Computed values

francium vanadium bromide (Fr2VBr6) (I4/mmm) by DFT-HSE06 -> computed minimum direct energy gap 1.70 eV, computed band-gap energy (incl. SOC) 1.60 eV
C6H12Cl6N8O2P6 (P-1) by r2SCAN+rVV10 shifted to the HSE06 gap -> direct absorption onset at α = 1 μm⁻¹ 5.57 eV, computed absorption onset relative to the band gap 0.05 eV, direct absorption onset at α = 10 μm⁻¹ 6.74 eV, direct optical absorption coefficient α at λ = 589 nm 0.00 per μm, ideal solar conversion efficiency of a 0.5 micron thick PV cell without phonon-assisted absorption 0.0 %
lithium calcium iodide (Li2CaI4) (C2/m) by PET-OMat-S (machine-learned potential) (remark: without LO-TO splitting) -> highest-frequency Γ mode without LO–TO splitting 296 cm^-1
Ca-La-Pd-Au compound CaLaPdAu (Amm2) by DFT-r2SCAN -> EFG tensor eigenvalue Vzz for Pd 7.74 ×10²¹ V/m², asymmetry parameter η of the Pd EFG tensor 0.99, magnitude of e²qQ/h at the Pd site 123 MHz, highest-frequency Pd NQR line 32.7 MHz
strontium dysprosium copper oxide (SrDy2CuO5) (Pnma) by r2SCAN+U -> maximum sphere-projected spin moment ms without 4f moments 0.66 μ_B, min E(other magnetic orders) − min E(altermagnetic orders) -1.4 meV per magnetic atom
cesium potassium gold hydride (CsKAuH3) (P63/mmc) by r2SCAN shifted to the HSE06 gap -> static refractive index n(0) 1.88, ion-clamped dielectric constant 3.54, refractive index at 589 nm 1.97, long-wavelength birefringence 0.107, Δn(589 nm) 0.136, V-number 13
barium ruthenium oxide (BaRu2O6) (P-31m) by DFT-r2SCAN -> elastic stiffness constant C11 203 GPa, elastic stiffness constant C12 113 GPa, elastic stiffness constant C13 60.7 GPa, elastic stiffness constant C33 103 GPa, elastic stiffness constant C44 34.2 GPa, elastic stiffness constant C15 14.8 GPa
indium zirconium selenide (InZrSe2) (P-3m1) by r2SCAN+rVV10 -> ratio of absorption cross-section to particle volume for a small sphere suspended in water at wavelengths of 400 to 700 nm 16 μm²/μm³, ratio of absorption cross-section to particle volume for a small sphere suspended in water at wavelengths of 700 to 1350 nm 11 μm²/μm³
ZnMn2S4 (Fd-3m) by DFT-r2SCAN -> dω/dP of the highest-frequency phonon 7.4 cm-1/GPa, mode Grüneisen parameter γ of the highest optical phonon 1.66, minimum mode Grüneisen parameter for frequencies at or above 50 cm-1 -0.7, B 83 GPa
potassium neodymium uranium sulfide (K3Nd3US8) (R-3m) by r2SCAN+rVV10 -> E_f -2.06 eV per atom
C6H12Ga4O18P6 (P-1), (10-1) surface, ending in half a plane of O over half a plane of H, half a plane of H, half a plane of O and CO by r2SCAN+rVV10 -> energy of occupied surface states above the valence band maximum 1.26 eV, energy separation of unfilled surface states below the conduction-band bottom 0.63 eV, mean tensile surface stress (τ11 + τ22)/2 1.0 N/m
Ba3Sb2O8 (R-3m) by DFT-r2SCAN -> hole effective mass mh* in the (001) plane 6.0 m0, m*h,∥c 1.1 m0
rubidium uranium chloride (RbUCl6) (R-3m) by r2SCAN+U shifted to the HSE06 gap -> ordinary refractive index at 589 nm 1.82, refractive index nc at 589 nm 1.85
anti-Ruddlesden–Popper Ca4Bi2O, +4.5% shear deformation between [100] and [001] by DFT-PBEsol -> energy difference ΔE with respect to the unstrained lattice 3.970 meV/atom, τ 1.095 GPa
shortite Na2Ca2(CO3)3, for T = 300 K by DFT-r2SCAN -> force from third-order IFCs as % of that from second-order IFCs at classical thermal displacements 14
CoNi2 (Immm) by r2SCAN + SOC -> orbital moment μL of Co for b-axis magnetisation 0.077 μ_B, orbital moment μL of Ni for b-axis magnetisation 0.043 μ_B, orbital moment μL of Co for spins parallel to the c axis 0.073 μ_B, orbital moment μL of Ni for spins parallel to the c axis 0.038 μ_B
copper zinc sulfide (CuZnS2) (R3m) by DFT-r2SCAN -> crystallographic density Dx 4.36 g/cm3, energy above the convex hull of competing phases 47 meV/atom, atomisation energy per atom 3.41 eV per atom, electronic density of states at the Fermi level N(EF) 0.46 per eV per atom
uranium copper nickel phosphide (U2CuNiP4) (P21/m), 2/2 superlattice by DFT-PBEsol -> volume per atom 15.6 Å^3/atom
lithium neptunium fluoride (LiNpF4) (C2/c) by DFT-r2SCAN -> shortest Li–F distance 1.89 Å, shortest Np–F distance 2.38 Å
magnesium disulfate (P212121) by DFT-r2SCAN -> computed bandgap 6.41 eV
sodium cerium plutonium telluride (Na3Ce2PuTe6) (C2/m) by r2SCAN+rVV10 shifted to the HSE06 gap -> computed absorption onset relative to the band gap 0.46 eV, direct absorption onset at α = 10 μm⁻¹ 3.50 eV, direct optical absorption coefficient α at λ = 589 nm 0.00 per μm, ideal solar conversion efficiency of a 0.5 micron thick PV cell without phonon-assisted absorption 10.3 %
strontium zirconium titanium sulfide (Sr2ZrTiS6) (P21/c) by r2SCAN+rVV10 -> crystallographic density Dx 3.78 g/cm3, energy above the convex hull of competing phases 26 meV/atom, atomisation energy per atom 5.30 eV per atom
InPb (P4/mmm) by SevenNet-0 (machine-learned potential) -> softest optical mode frequency at q = 0 (negative if unstable) 41.20 cm^-1
magnesium tantalum rhodium boride (Mg2TaRh5B2) (P4/mbm) by DFT-r2SCAN -> ρλ figure of merit along the worst transport axis 34.3 ×10⁻¹⁶ Ω m²